Simulation summary

According to DFT-HSE06, TiAgAl₃ (P3m1, trigonal) has a conventional cell volume (Z = 1) of 90.41 Å³.
According to DFT-PBEsol, Ti₃N₄ (C2/m, monoclinic) has a conventional cell volume (Z = 2) of 146.1 Å³.
According to PET-OMat-S (machine-learned potential), rock-salt GeS has a conventional cell volume (Z = 4) of 160.7 Å³.
According to PET-OMat-S (machine-learned potential), Rh₃NiAl₆ (P3m1, trigonal) has a conventional cell volume (Z = 1) of 151.9 Å³.
According to PET-MAD-S 1.6 (machine-learned potential), fcc Y (Fm3̄m, cubic) has a conventional cell volume of 133.2 Å³, a number of atoms in the cell of 4 and a volume per atom of 33.30 Å³.
At the DFT-PBE level, LaMgOsSi2 (P4/nmm) shows a conventional cell volume of 200.9 Å³ and a number of atoms in the cell of 10.
At the DFT-r2SCAN level, Mg₂PdPt (P4/mmm, tetragonal) shows a conventional cell volume (4 atoms) of 62.16 Å³.
According to optB88-vdW, Sn4SiGe5 (Imm2) has a conventional cell volume (20 atoms) of 577.9 Å³.
At the DFT-r2SCAN level, ordered AgGa₀.₅Al₀.₅ (Pmm2, orthorhombic) shows a conventional cell volume of 66.36 Å³ and a number of atoms in the cell of 4.
At the DFT (LDA) level, InGa4AlNAs5 (Cm) shows a conventional cell volume of 500.3 Å³ and a number of formula units Z of 2.
At the DFT-r2SCAN level, Li₂TeO₄ (P4₁22, tetragonal) shows a conventional cell volume (Z = 4) of 302.7 Å³ and a volume per atom of 10.81 Å³.
According to DFT-r2SCAN, Fe6Co6NiPt (Amm2) has a conventional cell volume of 326.5 Å³ and a number of atoms in the cell of 28.
At the DFT-r2SCAN level, Pb₆(BAs₄O₁₆)(AsO₄) (P4̄, tetragonal) shows a conventional cell volume (Z = 1) of 508.5 Å³.
At the r2SCAN+U level, CoSiO₃ (R3̄, rhombohedral) shows a conventional cell volume (hexagonal axes) of 269.7 Å³ and a number of formula units Z of 6.
At the DFT-PBEsol level, Fe2Pt5Ni2Si (P4/mmm) shows a conventional cell volume (10 atoms) of 132.1 Å³.
At the MACE-MPA-0+D3(BJ) (machine-learned potential) level, tetradymite-type Sb₂SeTe₂ (R3̄m, rhombohedral) shows a conventional cell volume (hexagonal axes) of 447.3 Å³ and a number of formula units Z of 3.
According to DFT-r2SCAN, Ca₂LuGeN (P4/mmm, tetragonal) has a conventional cell volume (5 atoms) of 103.0 Å³.
According to DFT-HSE06, ZrTi₃Pd₄In₂Sb₂ (C2, monoclinic) has a conventional cell volume (24 atoms) of 477.2 Å³ and a volume per atom of 19.88 Å³.
At the DFT-PBEsol level, AgCuPtSn (F4̄3m, cubic) shows a conventional cell volume of 256.0 Å³ and a number of formula units Z of 4.
At the DFT-HSE06 level, CaNbNO₂ (P4mm, tetragonal) shows a conventional cell volume of 68.26 Å³, a number of formula units Z of 1 and a volume per atom of 13.65 Å³.
At the r2SCAN+U level, HoCdMnScO₆ (P4/nmm, tetragonal) shows a conventional cell volume (20 atoms) of 227.0 Å³.
At the PET-OMat-S+D3(BJ) (machine-learned potential) level, Ba₂MgUO₆ (Fm3̄m, cubic) shows a conventional cell volume (40 atoms) of 594.1 Å³ and a volume per atom of 14.85 Å³.
According to SevenNet-l3i5 (machine-learned potential), InGa₂P₃ (P6₃mc, hexagonal) has a conventional cell volume (12 atoms) of 272.9 Å³.
According to DFT-PBEsol, ordered Hf₀.₂₅Ti₀.₇₅N (Pm3̄m, cubic) has a conventional cell volume of 79.37 Å³, a number of atoms in the cell of 8 and a volume per atom of 9.921 Å³.